Simulation summary

Crystal	Space group	Functional	Result
MgCd4Hg3Se8	P3m1	PET-MAD-S 1.6+D3(BJ) (machine-learned potential)	unit cell volume 454.4 Å³; number of formula units Z 1
HfN3Ru2	P-3m1, No. 164	DFT-PBEsol	unit cell volume 60.02 Å³; number of formula units Z 1; volume per atom 10.00 Å³
CaPPt	P6_3/mmc, No. 194	rev-vdW-DF2	unit cell volume 119.0 Å³; number of atoms in the cell 6
Se2Te	C2, No. 5	r2SCAN+rVV10	unit cell volume (6 atoms) 172.9 Å³; volume per atom 28.81 Å³
Co4Pt	Imma, No. 74	DFT-r2SCAN	unit cell volume 237.6 Å³; number of formula units Z 4; volume per atom 11.88 Å³
Mg3SnTe4	P2/c	r2SCAN+rVV10	unit cell volume 442.6 Å³; number of formula units Z 2
willemite-II silicon nitride	I-43d, No. 220	DFT-PBE	unit cell volume 273.6 Å³; number of formula units Z 4; volume per atom 9.770 Å³
BPt2	Pnnm, No. 58	DFT-HSE06	unit cell volume (Z = 2) 77.71 Å³
BiCu16O32Y7	P2, No. 3	DFT-HSE06	unit cell volume (56 atoms) 612.1 Å³; volume per atom 10.93 Å³
Cs2KMg3P3	P-62m, No. 189	DFT-r2SCAN	unit cell volume 280.4 Å³; number of atoms in the cell 9
Al2BiLaO6	R32, No. 155	DFT-PBE	unit cell volume (hexagonal axes, 30 atoms) 335.3 Å³
wolframite indium tantalate	-	DFT-r2SCAN	unit cell volume 145.1 Å³; number of atoms in the cell 12
TiRuIrAl	P4mm	DFT-PBE	unit cell volume (Z = 1) 56.88 Å³
Ag2Sb2Se3Te	I4/mmm, No. 139	SevenNet-l3i5 (machine-learned potential)	unit cell volume (16 atoms) 402.4 Å³
BaLi2MgO8V2	P-3, No. 147	r2SCAN+D3(BJ)-ATM	unit cell volume 167.7 Å³; number of formula units Z 1
Mg2O4Zr	C2/m, No. 12	PBEsol+U	unit cell volume (Z = 2) 183.0 Å³